Sr6MnN5 [P63/mcm]
functional: r2SCAN meta-GGA
V<sub>zz</sub>(Sr): 8.89 ×10²¹ V/m²
EFG asymmetry parameter η at the Sr site: 0.20
absolute value of the nuclear quadrupole coupling constant of strontium: 65.5 MHz
Sr NQR frequency ν<sub>NQR</sub> (highest line): 10.9 MHz
V<sub>zz</sub>(Mn): -1.21 ×10²¹ V/m²
EFG asymmetry parameter η at the Mn site: 0.00

AsN4S4F5 [P21/m]
functional: r2SCAN+rVV10
V<sub>zz</sub>(As): -2.53 ×10²¹ V/m²
EFG asymmetry parameter η at the As site: 0.03
absolute value of the nuclear quadrupole coupling constant of arsenic: 19.1 MHz
As NQR frequency ν<sub>NQR</sub> (highest line): 9.53 MHz

tetragonal AcZnAsO [P4/nmm]
functional: r2SCAN meta-GGA
V<sub>zz</sub>(Ac): 18.4 ×10²¹ V/m²
EFG asymmetry parameter η at the Ac site: 0.00
V<sub>zz</sub>(Zn): -0.53 ×10²¹ V/m²
EFG asymmetry parameter η at the Zn site: 0.00
absolute value of the nuclear quadrupole coupling constant of zinc: 1.57 MHz
Zn NQR frequency ν<sub>NQR</sub> (highest line): 0.472 MHz

Ba2N [P-3m1]
functional: r2SCAN+rVV10
V<sub>zz</sub>(Ba): -8.45 ×10²¹ V/m²
EFG asymmetry parameter η at the Ba site: 0.00
absolute value of the nuclear quadrupole coupling constant of barium: 48.2 MHz
Ba NQR frequency ν<sub>NQR</sub> (highest line): 24.1 MHz
V<sub>zz</sub>(N): 0.36 ×10²¹ V/m²
EFG asymmetry parameter η at the N site: 0.00

cubic CaMgNi<sub>4</sub> [F-43m]
functional: r2SCAN meta-GGA
V<sub>zz</sub>(Ca): 0.00 ×10²¹ V/m²
V<sub>zz</sub>(Mg): 0.00 ×10²¹ V/m²
V<sub>zz</sub>(Ni): -1.49 ×10²¹ V/m²
EFG asymmetry parameter η at the Ni site: 0.00
absolute value of the nuclear quadrupole coupling constant of nickel: 5.83 MHz
Ni NQR frequency ν<sub>NQR</sub> (highest line): 2.92 MHz

Sr2PtAuN [P4/mmm]
functional: r2SCAN meta-GGA
V<sub>zz</sub>(Sr): -9.90 ×10²¹ V/m²
EFG asymmetry parameter η at the Sr site: 0.10
absolute value of the nuclear quadrupole coupling constant of strontium: 73.0 MHz
Sr NQR frequency ν<sub>NQR</sub> (highest line): 12.2 MHz
EFG asymmetry parameter η at the N site: 0.00

rhombohedral Sr<sub>2</sub>CaBiO<sub>6</sub> [R-3]
functional: r2SCAN meta-GGA
V<sub>zz</sub>(Sr): 6.65 ×10²¹ V/m²
EFG asymmetry parameter η at the Sr site: 0.00
absolute value of the nuclear quadrupole coupling constant of strontium: 49.0 MHz
Sr NQR frequency ν<sub>NQR</sub> (highest line): 8.17 MHz
V<sub>zz</sub>(Ca): 1.78 ×10²¹ V/m²
EFG asymmetry parameter η at the Ca site: 0.00

monoclinic NiRh<sub>5</sub>Ga<sub>6</sub> [C2/m]
functional: r2SCAN meta-GGA
V<sub>zz</sub>(Ni): 0.52 ×10²¹ V/m²
EFG asymmetry parameter η at the Ni site: 0.64
absolute value of the nuclear quadrupole coupling constant of nickel: 2.04 MHz
Ni NQR frequency ν<sub>NQR</sub> (highest line): 1.09 MHz

monoclinic Ag<sub>2</sub>AuZn<sub>6</sub> [C2/m]
functional: r2SCAN meta-GGA
V<sub>zz</sub>(Ag): 6.94 ×10²¹ V/m²
EFG asymmetry parameter η at the Ag site: 0.52

cubic CaLa<sub>3</sub>Bi<sub>4</sub> [Pm-3m]
functional: r2SCAN+rVV10
V<sub>zz</sub>(Ca): 0.00 ×10²¹ V/m²
V<sub>zz</sub>(La): -0.43 ×10²¹ V/m²
EFG asymmetry parameter η at the La site: 0.00
absolute value of the nuclear quadrupole coupling constant of lanthanum: 2.15 MHz
La NQR frequency ν<sub>NQR</sub> (highest line): 0.461 MHz

Cr4O2SeS [Pm]
functional: r2SCAN meta-GGA
V<sub>zz</sub>(Se): -5.95 ×10²¹ V/m²
EFG asymmetry parameter η at the Se site: 0.59
V<sub>zz</sub>(S): -1.92 ×10²¹ V/m²
EFG asymmetry parameter η at the S site: 0.45
absolute value of the nuclear quadrupole coupling constant of sulfur: 3.22 MHz
S NQR frequency ν<sub>NQR</sub> (highest line): 1.66 MHz

tetragonal Zr<sub>2</sub>FePdCu<sub>2</sub>In<sub>2</sub> [P-4m2]
functional: r2SCAN meta-GGA
V<sub>zz</sub>(Zr): -0.66 ×10²¹ V/m²
EFG asymmetry parameter η at the Zr site: 0.13
absolute value of the nuclear quadrupole coupling constant of zirconium: 2.82 MHz
Zr NQR frequency ν<sub>NQR</sub> (highest line): 0.843 MHz
V<sub>zz</sub>(Fe): 0.35 ×10²¹ V/m²
EFG asymmetry parameter η at the Fe site: 0.00